First-principles data

Compound & Space group & System & Functional & Longest Zr–neighbour distance in the first coordination sphere [Å] & ε$_{zz}$ (z normal to the (100) plane) [%] \\
\hline
ordered Zr$_{0.5}$Ti$_{1.5}$B & P$\bar{1}$ & -0.75% equibiaxial strain in (100) & r2SCAN & 2.526 & 0.329 \\